Simulation summary

Task: estimate the DFT (r2SCAN) result for Ba2RhTaO6 [P63/mmc].
Answer: distance to the next valence band 0.00 eV

Task: estimate the r2SCAN+rVV10 result for Ga3Te3I [Pnma, #62].
Answer: distance to the next valence band 0.00 eV

Q: What does DFT (r2SCAN) give for Th2O(AsO3)(AsO4) [Cm, #8]?
A: The distance to the next valence band is 1.26 eV.

Q: What does DFT (r2SCAN) give for TlInGa2F8 [P-3m1, #164]?
A: The distance to the next valence band is 1.46 eV.

Task: estimate the r2SCAN+rVV10 result for C11H13FN2O5 [P-1, #2].
Answer: distance to the next valence band 0.24 eV

Task: estimate the r2SCAN+rVV10 result for ordered Rb0.5Li0.5BeCl3 [R-3, #148].
Answer: distance to the next valence band 0.00 eV

Q: What does DFT (r2SCAN) give for skutterudite CoSb3?
A: The distance to the next valence band is 0.63 eV.

Task: estimate the DFT (r2SCAN) result for Tb2O3 [C2/m, #12].
Answer: distance to the next valence band 0.01 eV

Q: What does r2SCAN+rVV10 give for H2SO4 [P21/c, #14]?
A: The distance to the next valence band is 0.00 eV.

Task: estimate the DFT (r2SCAN) result for SmCdB5O10 [P21/c].
Answer: distance to the next valence band 0.00 eV

Task: estimate the r2SCAN+rVV10 result for Ba3GeTe4 [Pmn21].
Answer: distance to the next valence band 0.00 eV

Task: estimate the r2SCAN+rVV10 result for C12H12N6O2 [P21/c, #14].
Answer: distance to the next valence band 0.00 eV

Task: estimate the DFT (r2SCAN) result for DyAl3C3 [P63/mmc, #194].
Answer: distance to the next valence band 0.21 eV

Task: estimate the r2SCAN+rVV10 result for LiNbCl6 [R-3].
Answer: distance to the next valence band 0.00 eV